DFT-PBEsol gives Mg3Y6AlIn2 in Immm a density of states within about 0.4 eV of the Fermi energy of 0.654 states/eV per atom, an arithmetic mean of the Voigt and Reuss shear moduli of 33.35 GPa, a modulus of elasticity (Hill average) of 83.81 GPa, a maximum zone-centre phonon frequency ω_max of the modelled cell of 243.4 cm-1, a ΔE_mix vs. Fm3̄m MgY₂Al and Fm3̄m MgY₂In of -1.082 meV per atom and a VRH Poisson's ratio of 0.256.